When the hexagonal WSe<sub>2</sub>(0001)/rhombohedral Bi<sub>2</sub>Se<sub>3</sub>(0001) interface is calculated with r2SCAN+rVV10, the interface separation energy is 0.282 J m⁻² and the shortest interfacial contact distance is 3.48 angstrom.

When the TaN(10-11) (P-6m2)/monoclinic Y<sub>2</sub>S<sub>3</sub>(10-1) interface is calculated with r2SCAN+rVV10 (remark: this method failed a lab check: work of separation), the interface separation energy is 2.27 J m⁻².